Q: What does DFT (r2SCAN) give for AgSr2F6 (space group No. 64)?
A: The entropy of lattice vibrations at 50 K is 23.4 J/(mol K), the entropy of lattice vibrations at 100 K is 77.4 J/(mol K), the entropy of lattice vibrations at 200 K is 180.9 J/(mol K), the entropy of lattice vibrations at 298 K is 257.4 J/(mol K), the entropy of lattice vibrations at 600 K is 405.9 J/(mol K) and the entropy of lattice vibrations at 1000 K is 518.4 J/(mol K).

Q: What does DFT (r2SCAN) give for V2ZnCuO7 (space group No. 5)?
A: The CV at 50 K is 40 J/(mol K), the CV at 100 K is 94 J/(mol K), the CV at 200 K is 165 J/(mol K), the CV at 298 K is 204 J/(mol K), the CV at 600 K is 250 J/(mol K) and the CV at 1000 K is 264 J/(mol K).

Q: What does PBEsol+DMFT give for FeY2C2 (space group No. 12) (-1.5% isotropic strain within the (001) plane)?
A: The Sommerfeld parameter γ is 17.970 mJ/(mol K²).

Q: What does DFT (r2SCAN) give for GaAuV (space group No. 11)?
A: The E_above_hull is 0.0 meV atom⁻¹, the cohesive energy of the solid is 3.89 eV atom⁻¹, the total DOS at the Fermi energy is 0.27 per eV per atom, the Sommerfeld constant without mass enhancement is 1.89 mJ/(mol K²), the density ρ is 11.21 g/cm³ and the formation energy per atom including spin-orbit coupling is -0.265 eV atom⁻¹.

Task: estimate the DFT (r2SCAN) result for PaCsF6 (space group No. 148).
Answer: CV at 50 K 76.8 J/(mol K), CV at 100 K 120.8 J/(mol K), CV at 200 K 159.2 J/(mol K), CV at 298 K 176.8 J/(mol K), CV at 600 K 192.8 J/(mol K) and CV at 1000 K 196.8 J/(mol K)

Task: estimate the PBEsol+DMFT result for Fe5BPb2 (space group I4/mcm).
Answer: Sommerfeld parameter γ 246.80 mJ/(mol K²)

Task: estimate the DFT (r2SCAN) result for V3Mo8 (space group C2/m).
Answer: E_above_hull 3 meV atom⁻¹, cohesive energy of the solid 5.48 eV atom⁻¹, total DOS at the Fermi energy 0.51 per eV per atom, Sommerfeld constant without mass enhancement 13.3 mJ/(mol K²) and density ρ 9.31 g/cm³

Q: What does PBEsol+DMFT give for Zn2RhSc3 (space group No. 123)?
A: The Sommerfeld parameter γ is 10.572 mJ/(mol K²).